VSCl in I-4m2 / DFT-r2SCAN / conventional cell volume (24 atoms) 485.0 Å³
RbMgSbBr6 in P312 / DFT-PBEsol / conventional cell volume 327.4 Å³ / number of formula units Z 1 / volume per atom 36.38 Å³
Co3Si4O10Cl2 in P-1 / r2SCAN+U+rVV10 / conventional cell volume (Z = 1) 229.1 Å³ / volume per atom 12.06 Å³
GaAl2Co3 in P-3m1 / DFT-r2SCAN / conventional cell volume (Z = 1) 67.85 Å³ / volume per atom 11.31 Å³
CrNaP2S7 in C2 / DFT-r2SCAN / conventional cell volume 521.2 Å³ / number of atoms in the cell 22
Pt2MnMgN in P4/mmm / MACE-MPA-0 (machine-learned potential) (remark: not the ground state) / conventional cell volume 69.35 Å³ / number of atoms in the cell 5
ScIn2N3 in P-3m1 / DFT-r2SCAN / conventional cell volume 73.64 Å³ / number of formula units Z 1
Ga5Al3C6 in Pm / PET-MAD-S 1.6 (machine-learned potential) / conventional cell volume 168.1 Å³ / number of atoms in the cell 14 / volume per atom 12.01 Å³
brannerite-type ZnV2O6 in C2/m / DFT-r2SCAN / conventional cell volume (Z = 2) 197.3 Å³
Ag3PO4 in P-43m / MACE-MPA-0 (machine-learned potential) / conventional cell volume 120.0 Å³ / number of formula units Z 1
D022 Ga3Ta / DFT-PBE / conventional cell volume 128.4 Å³ / number of atoms in the cell 8 / volume per atom 16.05 Å³
InTlK2Br4 in P2/m / DFT-r2SCAN / conventional cell volume (8 atoms) 293.4 Å³ / volume per atom 36.67 Å³
Cu2C2N3H2Br2 in C2/c / DFT-r2SCAN / conventional cell volume 638.9 Å³ / number of formula units Z 4
Au4Cd3Zn in Cmmm / DFT-r2SCAN / conventional cell volume 288.2 Å³ / number of formula units Z 2 / volume per atom 18.01 Å³
CO14 in R-3m / r2SCAN+D3(BJ) (remark: doubtful: two programs disagree under rVV10) / conventional cell volume (hexagonal axes, 45 atoms) 557.8 Å³
Au3Hf in Pmmn / MS2 / conventional cell volume (8 atoms) 139.4 Å³
CsCrN6H18Cl4O8 in R-3 / r2SCAN+U+rVV10 / conventional cell volume (hexagonal axes, 114 atoms) 1229 Å³
Zn3Hg2S2Te3 in R3m / DFT-r2SCAN / conventional cell volume (hexagonal axes) 822.5 Å³ / number of formula units Z 3
TaNb3N4 in P-6m2 / DFT-PBEsol / conventional cell volume (8 atoms) 83.50 Å³
In3Au2Pd in Cmmm / DFT-r2SCAN / conventional cell volume 246.5 Å³ / number of formula units Z 2
K3NdV2O8 in P21/m / PBE+U / conventional cell volume 468.4 Å³ / number of atoms in the cell 28
TiSrGeO5 in C2/c / DFT-r2SCAN / conventional cell volume 408.3 Å³ / number of formula units Z 4
B1 FeO / DFT-PBEsol / conventional cell volume (8 atoms) 76.28 Å³
Pb4Pt6B in R-3m / DFT-PBE / conventional cell volume (hexagonal axes, Z = 3) 672.2 Å³ / volume per atom 20.37 Å³